Calculated properties

triclinic CaMn<sub>3</sub>B<sub>8</sub>O<sub>16</sub> (P1) by r2SCAN+U → unit cell volume 239.7 Å³, number of formula units Z 1
orthorhombic Si<sub>2</sub>Se (Pmmn) by r2SCAN+D4 → unit cell volume 133.3 Å³, number of atoms in the cell 6, volume per atom 22.21 Å³
Ca2InH2 (I4/mmm) by DFT-PBEsol → unit cell volume (Z = 2) 188.9 Å³
tetragonal Mo<sub>4</sub>Ir<sub>5</sub>Zn (P4/mmm) by DFT-r2SCAN → unit cell volume 145.4 Å³, number of formula units Z 1
cubic BiInTe<sub>2</sub> (Fd-3m) by DFT-r2SCAN → unit cell volume 2153 Å³, number of atoms in the cell 64
monoclinic Pd<sub>9</sub>Ge<sub>2</sub>Si<sub>2</sub>Te<sub>4</sub> (Cm) by OFR2 → unit cell volume (Z = 2) 702.4 Å³
antiperovskite Nd<sub>3</sub>InC by r2SCAN+rVV10 → unit cell volume (Z = 1) 133.5 Å³
tetragonal Pb<sub>8</sub>SeS<sub>3</sub>Te<sub>4</sub> (I4/mmm) by PET-MAD-S 1.6 (machine-learned potential) → unit cell volume 1007 Å³, number of formula units Z 2